Computed values

Compound	Symmetry	Case	Method	Remark	Top optical phonon [cm-1]
Au3Ag2	No. 12	pressure: 8 GPa	MACE-MPA-0 (machine-learned potential)	without LO-TO splitting	162
ScPd4Au3	No. 139	-	DFT (PBEsol)	without LO-TO splitting	216
Ti6RhTe2	No. 189	-	DFT (PBEsol)	without LO-TO splitting	305
Na2Pb2S3	No. 12	uniaxial strain ∥ [001]: +1.5%	DFT (PBEsol)	without LO-TO splitting	247